Computed values

[HSE06 level and multiphonon plus radiative capture, with detailed balance] Ca in Ga31In5N36: T_peak (DLTS) = 290 K